Computed values

Im-3m Na(100) on Fd-3m CoCr2O4(100) was studied in r²SCAN+rVV10 (remark: this method failed a lab check: work of separation), where its work of interfacial separation equals 1.80 J m-2. Within r²SCAN+rVV10, cubic SrTiO₃ (110) covered by hexagonal ScB₂ (10-11) (remark: this method failed a lab check: work of separation) is found to have a work of interfacial separation of 1.76 J m-2. Within r²SCAN+rVV10, tetragonal CdZnTe₂ (001) [zincblende (100)] covered by hexagonal WC (10-10) (remark: this method failed a lab check: work of separation) is found to have a work of interfacial separation of 0.81 J m-2. Within r²SCAN+rVV10, rhombohedral CuInO₂ (11-20) covered by tetragonal YSi₂ (001) (remark: this method failed a lab check: work of separation) is found to have a work of interfacial separation of 1.55 J m-2. cubic GaAs (100) covered by tetragonal K₂MgH₄ (001) was studied in r²SCAN+rVV10, where its work of interfacial separation equals 0.650 J m-2, its shortest interfacial contact distance equals 1.77 angstrom and its interface dipole Δ equals -3.35 eV. Within r²SCAN+rVV10, rhombohedral CuAlO₂ (01-12) covered by cubic InSb (100) is found to have a work of interfacial separation of 0.47 J m-2, a shortest interfacial contact distance of 2.33 angstrom and an interface dipole Δ of 0.42 eV. rhombohedral As (0001) covered by D0a Cu₃Al (001) was studied in r²SCAN+rVV10, where its work of interfacial separation equals 1.02 J m-2, its shortest interfacial contact distance equals 2.33 angstrom and its contact potential difference equals 0.38 eV. Within r²SCAN+rVV10, hexagonal WS₂ (0001) covered by trigonal Ni₂In₃ (0001) (remark: this method failed a lab check: work of separation) is found to have a work of interfacial separation of 0.43 J m-2. Within r²SCAN+rVV10, tetragonal Bi₂O₂Se (101) covered by C49 ZrSi₂ (021) (remark: this method failed a lab check: work of separation) is found to have a work of interfacial separation of 0.73 J m-2. Within r²SCAN+rVV10, cubic ZrB₁₂ (111) covered by orthorhombic Cu₃Ge (100) is found to have a work of interfacial separation of 3.28 J m-2, a shortest interfacial contact distance of 2.14 angstrom and a contact potential difference of -0.46 eV. cubic TaN (100) covered by rhombohedral Y₂C (0001) was studied in r²SCAN+rVV10, where its work of interfacial separation equals 2.34 J m-2, its shortest interfacial contact distance equals 2.46 angstrom and its contact potential difference equals 0.899 eV. Within r²SCAN+rVV10, tetragonal InGaP₂ (112) [zincblende (110)] covered by cubic SrTl (110), coincidence cell 2 (remark: this method failed a lab check: work of separation) is found to have a work of interfacial separation of 1.42 J m-2. Within r²SCAN+rVV10, rhombohedral Bi₂GeTe₄ (0001) covered by hexagonal CuI (0001)A is found to have a work of interfacial separation of 0.42 J m-2 and a shortest interfacial contact distance of 2.58 angstrom. CsCl-type VTc (110) covered by cubic ZrIr₃ (100) was studied in r²SCAN+rVV10, where its work of interfacial separation equals 5.88 J m-2, its shortest interfacial contact distance equals 2.36 angstrom and its contact potential difference equals 0.291 eV. tetragonal AgGaS₂ (110) covered by cubic Mg₂Si (111) was studied in r²SCAN+rVV10, where its work of interfacial separation equals 1.00 J m-2, its shortest interfacial contact distance equals 2.39 angstrom and its interface dipole Δ equals -1.87 eV. Within r²SCAN+rVV10, orthorhombic GdScO₃ (001) covered by orthorhombic LaInO₃ (100) is found to have a work of interfacial separation of 2.73 J m-2 and a shortest interfacial contact distance of 2.10 angstrom.